First-principles data

Ni3TeO6 [#146] by r2SCANh -> unit-cell volume (hexagonal axes, Z = 3) 308.4 Å³
BeZnS2 [P-4m2] by rSCAN -> unit-cell volume 67.27 Å³, number of formula units Z 1
K2Cu [#191] by MACE-MPA-0 (machine-learned potential) -> unit-cell volume (Z = 1) 116.1 Å³
Ba4Ni3V(P2O7)4 [P1] by r2SCAN+U -> unit-cell volume 572.0 Å³, number of atoms in the cell 44
Na4VNi3O8 [#166] by PBE+U -> unit-cell volume (hexagonal axes, Z = 3) 503.0 Å³
Ag2Cu7Sn3 [#156] by PBEsol -> unit-cell volume 179.4 Å³, number of formula units Z 1
CaZnTeO5 [#15] by MACE-MPA-0 (machine-learned potential) -> unit-cell volume (32 atoms) 434.6 Å³
TaSeS [R3m] by r2SCAN -> unit-cell volume (hexagonal axes, 18 atoms) 382.5 Å³, volume per atom 21.25 Å³
MgZnSn [#216] by r2SCAN -> unit-cell volume (12 atoms) 259.3 Å³
Co2TiO4 [Imma] by PBE -> unit-cell volume (28 atoms) 297.1 Å³
VRh4Zn4Ga [Amm2] by r2SCAN -> unit-cell volume (20 atoms) 269.6 Å³
Mg2CdZnS4 [#12] by MACE-MPA-0+D3(BJ) (machine-learned potential) -> unit-cell volume 279.3 Å³, number of formula units Z 2